DFT results

RhMgLa (Pnma, no. 62), (1 0 0) surface, outermost layer a half-occupied layer of Mg, subsurface a half-occupied layer of Mg and La by r²SCAN => perpendicular relaxation of the outermost magnesium atoms away from the slab's central plane -0.22 Å
B2 CdGd, (1 1 1) surface, outermost layer a half-occupied layer of Cd, subsurface Gd by r²SCAN => perpendicular relaxation of the outermost cadmium atoms away from the slab's central plane -0.25 Å
LaMg11Ag (C2/m), (001) surface, ending in half a plane of MgAg over 2 Mg by r²SCAN => perpendicular relaxation of the outermost magnesium atoms away from the slab's central plane 0.00 Å, perpendicular relaxation of the outermost silver atoms away from the slab's central plane -0.55 Å
SrVO$_6$P (P2$_1$/c, no. 14), (1 0 0) surface, outermost layer O, subsurface O and VP by r²SCAN => perpendicular relaxation of the outermost oxygen atoms away from the slab's central plane -0.19 Å
PtSbS (P213), (210) surface, ending in S over S and 2 Pt by r²SCAN => perpendicular relaxation of the outermost sulfur atoms away from the slab's central plane -0.25 Å
silver cyanate (P2$_1$/m, no. 11), (1 0 0) surface, outermost layer O, subsurface C by r2SCAN+rVV10 => perpendicular relaxation of the outermost oxygen atoms away from the slab's central plane -0.04 Å
VTiLa$_2$O$_6$ (P2$_1$/c, no. 14), (0 1 0) surface, outermost layer O, subsurface O and La by r2SCAN+U => perpendicular relaxation of the outermost oxygen atoms away from the slab's central plane -0.27 Å
Co$_4$MnGe$_6$ (I$\bar{4}$2m, no. 121), (1 0 1) surface, outermost layer a half-occupied layer of Ge, subsurface Ge and Co by r²SCAN => perpendicular relaxation of the outermost germanium atoms away from the slab's central plane -0.35 Å
Y$_5$Ge$_3$ (P6$_3$/mcm, no. 193), (10$\bar{1}$1) surface, outermost layer a half-occupied layer of Y, subsurface Ge by r²SCAN => perpendicular relaxation of the outermost yttrium atoms away from the slab's central plane -0.30 Å
Ti$_8$GaN$_4$ (I4/m, no. 87), (1 1 0) surface, outermost layer a half-occupied layer of Ga, subsurface Ti by r²SCAN => perpendicular relaxation of the outermost gallium atoms away from the slab's central plane -0.31 Å
Rb3Mn2Cl7 (I4/mmm), (112) surface, ending in Rb over Cl and 2 Cl by r2SCAN+U+rVV10 => perpendicular relaxation of the outermost rubidium atoms away from the slab's central plane -0.51 Å
Ru$_2$BiO$_6$ (P$\bar{3}$1m, no. 162), (10$\bar{1}$1) surface, outermost layer O, subsurface O and Ru by r²SCAN => perpendicular relaxation of the outermost oxygen atoms away from the slab's central plane -0.12 Å